Calculated properties

[B3LYP] Cu16Al16SiTe16S15 in P1, ISPIN = 1: formation energy per atom = -0.8 eV/atom
[PET-OMAD-S (machine-learned potential)] CdZn4S5 in R3m: formation energy per atom = -0.8 eV/atom
[DFT-r2SCAN] Li2PdF6 in P4_2/mnm: formation energy per atom = -2.3 eV/atom
[DFT-r2SCAN] Ir3RuS8 in R-3: formation energy per atom = -0.5 eV/atom
[MS-PBEl] Pd4Se2Te3S3 in P1 (remark: doubtful: it includes the strain energy of another functional's geometry): formation energy per atom = -0.2 eV/atom
[OFR2] Zn6S2SeTe3 in Cm: formation energy per atom = -0.6 eV/atom
[DFT-r2SCAN] TiRu3Al2 in P4/mmm: formation energy per atom = -0.8 eV/atom
[AM05] PbGe2 in P-3m1: formation energy per atom = 0.2 eV/atom